Simulation summary

| Formula | System | Functional | Remark | Result |
|---|---|---|---|---|
| amorphous Al₂MgO₄ | Liᵢ defect | HSE | this method failed its lab check; a learned potential made the glass | standard deviation of the (+1/0) trap level above E_V among sites 0.33 eV |
| amorphous Nb₂O₅ | S(O) defect | HSE | this method failed its lab check; a learned potential made the glass | standard deviation of the (+2/+1) trap level above E_V among sites 0.27 eV; standard deviation of the (+1/0) trap level above E_V among sites 0.16 eV; standard deviation of the (0/-1) trap level above E_V among sites 0.19 eV; standard deviation of the (+2/0) trap level above E_V among sites 0.17 eV |
| amorphous InGaZnO₄ | Va(Zn) defect | HSE | this method failed its lab check; a learned potential made the glass | standard deviation of the (0/-1) trap level above E_V among sites 0.27 eV; standard deviation of the (-1/-2) trap level above E_V among sites 0.23 eV; standard deviation of the (0/-2) trap level above E_V among sites 0.21 eV |
| amorphous Al₂SiO₅ | As(Al) defect | HSE | this method failed its lab check; a learned potential made the glass; HSE06 spreads holes too much in silica | standard deviation of the (+2/+1) trap level above E_V among sites 0.54 eV; standard deviation of the (+1/0) trap level above E_V among sites 0.67 eV; standard deviation of the (0/-1) trap level above E_V among sites 0.40 eV; standard deviation of the (+2/0) trap level above E_V among sites 0.55 eV |
| amorphous WO₃ | Cl(O) defect | HSE | this method failed its lab check; a learned potential made the glass; the carrier often lies away from the defect | standard deviation of the (0/-1) trap level above E_V among sites 0.29 eV; standard deviation of the (+1/-1) trap level above E_V among sites 0.19 eV |
| amorphous SrTiO₃ | Ge(Ti) defect | HSE | this method failed its lab check; a learned potential made the glass; the carrier often lies away from the defect | standard deviation of the (+1/0) trap level above E_V among sites 0.15 eV; standard deviation of the (0/-1) trap level above E_V among sites 0.25 eV; standard deviation of the (-1/-2) trap level above E_V among sites 0.35 eV |
| amorphous Si₂N₂O | As(O) defect | HSE | this method failed its lab check in oxides; a learned potential made the glass | standard deviation of the (+1/0) trap level above E_V among sites 0.59 eV; standard deviation of the (0/-1) trap level above E_V among sites 0.54 eV; standard deviation of the (+1/-1) trap level above E_V among sites 0.53 eV |
| amorphous TiO₂ | Sn(Ti) defect | HSE | this method failed its lab check; a learned potential made the glass; the carrier often lies away from the defect | standard deviation of the (+1/0) trap level above E_V among sites 0.11 eV; standard deviation of the (0/-1) trap level above E_V among sites 0.07 eV; standard deviation of the (-1/-2) trap level above E_V among sites 0.31 eV |
| amorphous Si₃N₄ | Li(Si) defect | HSE | this method failed its lab check in oxides; a learned potential made the glass | standard deviation of the (-1/-2) trap level above E_V among sites 0.70 eV; standard deviation of the (-2/-3) trap level above E_V among sites 0.69 eV; standard deviation of the (-1/-3) trap level above E_V among sites 0.37 eV |
| amorphous SnO₂ | Cuᵢ defect | HSE | this method failed its lab check; a learned potential made the glass | standard deviation of the (+3/+2) trap level above E_V among sites 0.34 eV |
| amorphous Al₂O₃ | Yb(Al) defect | HSE | this method failed its lab check; a learned potential made the glass | standard deviation of the (+1/0) trap level above E_V among sites 0.34 eV; standard deviation of the (0/-1) trap level above E_V among sites 0.35 eV |
| amorphous GeO₂ | Fᵢ defect | HSE | this method failed its lab check; a learned potential made the glass | standard deviation of the (0/-1) trap level above E_V among sites 0.23 eV |